DFT results

| Formula | Space group | Case | Method | Shortest distance between the two Bi atoms [Å] |
|---|---|---|---|---|
| Pt14BiSi20 | P1, no. 1 | two widely spaced dopants | r2SCAN | 4.643 |